r²SCAN run on MgPt2Au (P4/mmm, no. 123) finished: interband imaginary permittivity ε″ at 3 eV = 12, interband imaginary permittivity ε″ at 5 eV = 6.6
PBEsol run on RbVCl6 (C2/m, no. 12) (remark: doubtful) finished: hole effective mass (harmonic mean over directions) = 1.474 m_e
r²SCAN run on Zr5Rh2Al4 (Pbam) finished: interband imaginary permittivity ε″ at 0.5 eV = 67, interband imaginary permittivity ε″ at 0.75 eV = 52, interband imaginary permittivity ε″ at 1 eV = 43, interband imaginary permittivity ε″ at 1.25 eV = 36, interband imaginary permittivity ε″ at 1.5 eV = 32, interband imaginary permittivity ε″ at 2 eV = 24
r²SCAN run on KPr(SO4)2 (P-1, no. 2), (001) slab, O termination above SO and O finished: displacement of surface oxygen atoms away from the middle of the slab = -0.35 Å